Calculated properties

Compound; Symmetry; Functional; Vibrational free energy (50 K) [meV/atom]; Vibrational free energy (100 K) [meV/atom]; Vibrational free energy (200 K) [meV/atom]; Vibrational free energy (298 K) [meV/atom]; Vibrational free energy (600 K) [meV/atom]; Vibrational free energy (1000 K) [meV/atom]
orthorhombic GaScSr2O5; -; r2SCAN meta-GGA; 57; 55; 44; 25; -72; -257
SnMoO4; I41md; r2SCAN meta-GGA; 69; 68; 61; 46; -33; -194
rhombohedral ordered Mg0.5Cd0.5Se; R3m; r2SCAN+rVV10; 28; 23; -1; -34; -181; -436
monoclinic YSeO4F; C2/m; r2SCAN meta-GGA; 69; 67; 56; 38; -55; -231
tetragonal AgPd5P; P4/mmm; r2SCAN meta-GGA; 28; 24; 3; -29; -170; -417
Sc2TiO5; Cmc21; r2SCAN meta-GGA; 72; 71; 64; 51; -25; -181
NiCuSb2; P-3m1; r2SCAN meta-GGA; 25; 20; -3; -37; -185; -441
tetragonal AlCo2Ta2Sb; I-42d; r2SCAN meta-GGA; 39; 37; 23; -1; -117; -328
cubic NbAlBa2O6; Fm-3m; r2SCAN meta-GGA; 62; 61; 52; 35; -53; -225
wolframite-type MoMnO4; P2/c; r2SCAN+U; 69; 68; 59; 43; -41; -207
tetragonal Ni4Zr2HfSb4; I-42m; r2SCAN meta-GGA; 31; 28; 10; -18; -148; -381
rhombohedral MoZnF6; R-3; r2SCAN+U; 49; 47; 33; 11; -97; -297
monoclinic NbLuO4; P2/c; r2SCAN meta-GGA; 68; 66; 57; 41; -45; -215
orthorhombic SnBa; Cmcm; r2SCAN meta-GGA; 14; 5; -29; -75; -260; -565
KTl2UI6; R3; r2SCAN+U; 6; -8; -53; -111; -332; -685
monoclinic Fe3O10P2; P21/c; r2SCAN+U; 85; 84; 77; 63; -11; -163
rhombohedral CaFeSnP3O12; R3c; r2SCAN+U; 90; 88; 80; 65; -11; -164
monoclinic TbS2; P21/c; r2SCAN meta-GGA; 36; 33; 16; -11; -136; -360
Cu2FeSiSe4; I-42m; r2SCAN meta-GGA; 32; 27; 7; -23; -160; -400
hexagonal SrB3F12; P63/m; r2SCAN meta-GGA; 72; 68; 52; 29; -75; -267
Ba5B4O10F2; C2/c; r2SCAN meta-GGA; 79; 77; 63; 42; -56; -237
monoclinic Ba2Si3O8; P21; r2SCAN meta-GGA; 84; 82; 71; 54; -31; -195
orthorhombic Rh2Ta; Pnma; r2SCAN meta-GGA; 27; 23; 2; -30; -172; -419
cubic In2Mg6N; Fm-3m; r2SCAN meta-GGA; 38; 35; 18; -8; -130; -351